Simulation summary

When Al(Zn) in PPd8Zn2 (P4/mmm, #123) (1/8 substitution) is calculated with r²SCAN, the substitution energy E_sub is -1.23 eV.
We ran r²SCAN on B4MgNi (Pbam, #55) and found that its closest B–B contact distance is 1.69 Å, its NN Ni–B separation is 2.12 Å and its NN Mg–B separation is 2.46 Å.